* Sr3(BO3)As (space group P63/mmc), holes: r2SCAN + spin-orbit coupling thermopower at 600 K for a doping level of 1e+18 cm⁻³ 736 μV/K, thermopower at 600 K for a doping level of 1e+19 cm⁻³ 537 μV/K, thermopower at 600 K for a doping level of 1e+20 cm⁻³ 338 μV/K, thermopower at 600 K for a doping level of 1e+21 cm⁻³ 136 μV/K
* Cs₂NaIrF₆ (space group No. 225): r²SCAN principal component of the electric field gradient at the cesium site 0.00 ×10²¹ V/m², principal component of the electric field gradient at the sodium site 0.00 ×10²¹ V/m², principal component of the electric field gradient at the iridium site 0.00 ×10²¹ V/m², principal component of the electric field gradient at the fluorine site 15.6 ×10²¹ V/m², asymmetry parameter of the electric field gradient at F 0.00
* TmHIBr (space group No. 160): r2SCAN+rVV10 (remark: 4f levels left out) energy above hull (E_hull) 9 meV per atom, calculated density 6.71 g cm⁻³, formation energy E_f calculated with spin–orbit coupling (SOC) -1.529 eV per atom
* CdPbHg₄Zn₂Te₈ (space group No. 8): PBEsol average volume per atom 32.7 Å³/atom